Crystal & Symmetry & System & Theory & Isomeric shift of Eu referred to EuF₃ [mm/s] & eQV_zz(Eu) [mm/s] & Principal component of the electric field gradient at the europium site [×10²¹ V/m²] & Quadrupole asymmetry parameter for europium \\
\hline
orthorhombic MnEuSrSe₃ & Cmcm & 151Eu Mössbauer spectroscopy & r2SCAN+rVV10 & -10.8 & 6.95 & 5.53 & 0.35 \\